Calculated properties

When FeCa$_{3}$O$_{6}$ [R$\bar{3}$, no. 148] is calculated with r²SCANh, the unit-cell volume (hexagonal axes, 60 atoms) is 786.6 Å³ and the volume per atom is 13.11 Å³.
When BaSiSO6 [F-43m] is calculated with LDA, the unit-cell volume is 376.7 Å³, the number of atoms in the cell is 36 and the volume per atom is 10.46 Å³.